r²SCAN predicts that Ba2ZnGe2 in C2/m has a number of electrons in occupied 4p states per Ge atom of 3.8 and an occupied Ge 4p band center relative to the Fermi level of -2.04 eV. r²SCAN predicts that La2UN4 in Pbam has a number of electrons in occupied 5d states per La atom of 1.5, an occupied La 5d band centre relative to the VBM of -2.14 eV, a number of electrons in occupied 4f states per La atom of 0.2, an occupied La 4f band centre relative to the VBM of -1.53 eV, a number of electrons in occupied 6d states per U atom of 2.0 and an occupied U 6d band centre relative to the VBM of -2.64 eV.